Within HSE06, Sr8Al11MoO24Se2 (space group P1) is found to have a calculated E_gap of 1.98 eV.
FePt3Ga (space group C2/c) was studied in HSE06, where its average DOS within approximately ±0.2 eV of the Fermi level equals 0.288 states/eV per atom, its near-E_F spin polarization equals -22.52 % and its maximum atom-resolved spin moment equals 3.682 μ_B.
Within r2SCAN, Ag2AuGe (space group F-43m) is found to have a N(E_F) of 0.19 per eV per atom.
Within r2SCAN+rVV10 with HSE06 band edges, P-4m2 InGaSb2(112) [zincblende (110)] on P21/m HfS3(001) is found to have a valence band offset ΔE_v (positive if lower in HfS3) of 1.91 eV and a conduction band offset ΔE_c (positive if lower in HfS3) of 0.08 eV.
A neutral Ba vacancy (V_Ba) in BaFe2P2 (space group I4/mmm) (Ba-rich growth conditions) was studied in r2SCAN, where its ΔE_f without atomic relaxation equals 3.56 eV and its change in net magnetic moment equals 0.0 μ_B.
Y2Rh2Au (space group Cmmm) was studied in r2SCAN, where its calculated density equals 9.25 g/cm3, its energy above the convex hull of competing phases equals 62 meV atom⁻¹, its cohesive energy (E_coh) equals 5.31 eV/atom and its density of states at the Fermi level equals 0.45 per eV per atom.
Cu2AuZn3 (space group Cmmm) was studied in r2SCAN, where its absorption cross section per unit volume of a small sphere in water from 400 to 700 nm equals 21 μm²/μm³ and its absorption cross section per unit volume of a small sphere in water from 700 to 1350 nm equals 1.3 μm²/μm³.
Within r2SCAN+rVV10, Li2BiNpTe4 (space group P2/m) is found to have a formation energy of -0.94 eV/atom.
CsGd2CuSe3S (space group Cmcm) was studied in r2SCAN+rVV10, where its Gd NQCC (absolute value) equals 61.4 MHz, its highest-frequency Gd NQR line equals 32.8 MHz, its main component V_zz of the EFG tensor at Cu equals -3.19 ×10²¹ V/m², its Cu quadrupolar asymmetry parameter η_Q equals 0.69, its Cu NQCC (absolute value) equals 17.0 MHz and its highest-frequency Cu NQR line equals 9.13 MHz.
Na2(BF4)F (space group I41/amd) was studied in r2SCAN, where its n-type DOS effective mass equals 0.65 m0, its effective density of states at the conduction band edge at 300 K equals 1.3e+19 cm⁻³, its energy offset of the second conduction band from the first equals 2.95 eV, its density-of-states mass m_d* for holes equals 48 m0, its N_v at 300 K equals 8.4e+21 cm⁻³ and its VB1–VB2 splitting equals 0.00 eV.
C14H10O5 (space group P-1) was studied in r2SCAN+rVV10, where its VB1–VB2 splitting equals 0.04 eV.
Within r2SCAN, LiNbO3-type magnesium titanate is found to have an average Bader volume of Mg of 4.6 Å^3, an average Bader volume of Ti of 7.0 Å^3 and an average Bader volume of O of 13.1 Å^3.